{"compound": "CuIr2Rh2", "space_group": "P-3m1", "method": "r²SCAN", "convex hull distance ΔE_hull [meV per atom]": 76, "atomisation energy per atom [eV per atom]": 5.75, "density of states at the Fermi level [per eV per atom]": 1.36, "unrenormalised electronic heat capacity coefficient [mJ/(mol K²)]": 16.05, "density ρ [g/cm^3]": 15.92, "heat of formation with spin-orbit effects included [eV per atom]": 0.050}
{"compound": "Fe2Sc6Te", "space_group": "Immm", "method": "r²SCAN", "convex hull distance ΔE_hull [meV per atom]": 123, "atomisation energy per atom [eV per atom]": 4.22, "density of states at the Fermi level [per eV per atom]": 0.80, "unrenormalised electronic heat capacity coefficient [mJ/(mol K²)]": 17.01, "density ρ [g/cm^3]": 4.45, "heat of formation with spin-orbit effects included [eV per atom]": -0.242}